DFT results

dinickel germanide in Pmmn, orthorhombic by DFT-r2SCAN -> CIE L* 79, a* (CIELAB colour) 1, b* value 11, chroma (C*ab) 11
LaCuAsO in P4/nmm, tetragonal by DFT-r2SCAN -> CIE L* 59, a* (CIELAB colour) -3, b* value -3, chroma (C*ab) 5
Sr6Ag5In in Immm, orthorhombic by DFT-r2SCAN -> CIE L* 69, a* (CIELAB colour) 1, b* value -9, chroma (C*ab) 9
Ti2VAl in Fm-3m, cubic by DFT-r2SCAN -> CIE L* 76, a* (CIELAB colour) -1, b* value -4, chroma (C*ab) 4
La6Rh2Sn in C2/m, monoclinic by DFT-r2SCAN -> CIE L* 79, a* (CIELAB colour) 1, b* value 3, chroma (C*ab) 3
Ce3Ga4Cl in I4/mcm by DFT-r2SCAN -> CIE L* 76, a* (CIELAB colour) 0.00, b* value 2, chroma (C*ab) 2
Sc3Ni4Si4 in Immm, orthorhombic by DFT-r2SCAN -> CIE L* 76, b* value 3, chroma (C*ab) 4
Ba2MgPt4Ga3 in P-4m2, tetragonal by DFT-r2SCAN -> CIE L* 80, a* (CIELAB colour) -2, b* value 14, chroma (C*ab) 14
LaPdAuZn in R3m, rhombohedral by DFT-r2SCAN -> CIE L* 78, a* (CIELAB colour) 10, b* value 7, chroma (C*ab) 12
Fe2CoZnN in P4/mmm, tetragonal by DFT-r2SCAN -> CIE L* 74, a* (CIELAB colour) -1, b* value 3, chroma (C*ab) 3
La2SnAs4 in P-4m2, tetragonal by r²SCAN+rVV10 -> CIE L* 68, a* (CIELAB colour) 1, b* value -5, chroma (C*ab) 5
Sr2Rh3As2 in C2/m, monoclinic by DFT-r2SCAN -> CIE L* 73, a* (CIELAB colour) 1, b* value 2, chroma (C*ab) 3